Simulation summary

lead monoxide (PbO) [P6$_3$mc, hexagonal]; vdW-DF-cx (remark: doubtful: it relaxed to a cell whose proportions differ from the given one's by over 8%); cell volume: 84.75 Å³; number of atoms in the cell: 4; volume per atom: 21.19 Å³
Fe$_2$CoPd intermetallic [Pmmm, orthorhombic]; SevenNet-0 (machine-learned potential) (remark: doubtful: it relaxed to a cell whose proportions differ from the given one's by over 8%); unit-cell volume (Z = 1): 50.17 Å³
Sr2ScRuO6 (strontium scandium ruthenium oxide) [No. 225]; rSCAN (remark: not the ground state); unit-cell volume: 509.7 Å³; number of formula units Z: 4
cesium hexaiodoplatinate (Cs$_2$PtI$_6$) [Fm$\bar{3}$m, cubic]; CHGNet 0.3.0 (machine-learned potential); unit cell volume (Z = 4): 1615 Å³
AuPdZn2 [Fm-3m]; PET-OMat-S (machine-learned potential); conventional cell volume (16 atoms): 244.1 Å³
Sc$_3$Ga$_3$AlN$_7$ (scandium gallium aluminum nitride) [Cm, monoclinic]; DFT-PBEsol; cell volume (Z = 2): 283.6 Å³
Ti2W2Co2CuPt [Fmmm]; rev-vdW-DF2; cell volume: 436.9 Å³; number of atoms in the cell: 32
Cr$_6$CoRu intermetallic [Pm$\bar{3}$, cubic]; DFT-r2SCAN; cell volume V (8 atoms): 92.30 Å³
NaYCdF6 [Imm2]; DFT-r2SCAN; cell volume (18 atoms): 235.6 Å³
LiBiPb$_2$O$_6$ (lithium bismuth lead oxide) [P4/mmm, tetragonal]; DFT-r2SCAN; unit cell volume: 147.4 Å³; number of formula units Z: 1
nickel diantimonide (NiSb$_2$) [Pnnm, orthorhombic]; DFT-PBE; unit-cell volume (6 atoms): 129.5 Å³; volume per atom: 21.59 Å³
V$_{12}$Co$_3$Pd intermetallic [Fm$\bar{3}$, cubic]; MACE-MPA-0 (machine-learned potential); cell volume V: 812.9 Å³; number of formula units Z: 4
Pd2Pt2SeS3 [P-4m2]; r2SCAN+rVV10; volume of the conventional unit cell: 153.5 Å³; number of formula units Z: 1
PdIn intermetallic [Pnma, orthorhombic]; DFT-PBEsol; unit cell volume (8 atoms): 142.0 Å³
ZrIrAs (zirconium iridium arsenide) [P4/nmm, tetragonal]; OFR2; conventional cell volume: 119.1 Å³; number of atoms in the cell: 6; volume per atom: 19.85 Å³
BiSbSe$_3$ [C2/m, monoclinic]; PBE+D3(BJ); unit cell volume: 545.2 Å³; number of formula units Z: 4
WMo$_2$C$_3$ (tungsten molybdenum carbide) [Amm2, orthorhombic]; PET-OMat-S (machine-learned potential); unit cell volume (12 atoms): 125.5 Å³
rutile iridium dioxide; mBEEF; unit cell volume: 63.29 Å³; number of atoms in the cell: 6
MgLi2In [Fm-3m]; PET-OMat-S (machine-learned potential); unit cell volume (16 atoms): 301.6 Å³; volume per atom: 18.85 Å³
MnRhP (manganese rhodium phosphide) [P$\bar{6}$2m, hexagonal]; DFT-r2SCAN; unit cell volume (Z = 3): 120.9 Å³
MnFeSe2F2 [Pm]; rev-vdW-DF2; cell volume (6 atoms): 99.89 Å³
Sc$_3$TaRu$_4$ intermetallic [Im$\bar{3}$m, cubic]; DFT-r2SCAN; unit cell volume (Z = 2): 255.8 Å³; volume per atom: 15.99 Å³
GaAlPSb [R3m]; DFT-PBEsol; unit cell volume (hexagonal axes): 586.6 Å³; number of atoms in the cell: 24; volume per atom: 24.44 Å³
Mg$_{10}$Al$_6$B (magnesium aluminum boride) [P$\bar{3}$m1, trigonal]; DFT-r2SCAN; unit-cell volume: 323.3 Å³; number of atoms in the cell: 17